Simulation summary

DFT (r2SCAN) gives CoPt₈ (I4/mmm) a bulk modulus K of 260 GPa.
r2SCAN+U predicts that KTl2WF6 (P21/c) has a V/N of 18.6 Å3/atom.
DFT (r2SCAN) predicts that Ni₆AlSi (P4/mmm) has a volume magnetization μ_0M of 0.17 T and a Fermi-level spin polarization of -72 %.
DFT (r2SCAN) predicts that Ni2Zn11 (I-43m) has a bare conduction-electron plasma energy E_p of 4.62 eV, a lowest bulk plasmon energy of 13.05 eV, a negative of the ratio of the real to the imaginary part of the permittivity at 633 nm of 0.20, a solar absorptance at zero transmittance of 35 %, a luminous transmittance of a 10 nm thick film of 12 % and an avg. Im ε_inter for λ from 800 to 2500 nm of 40.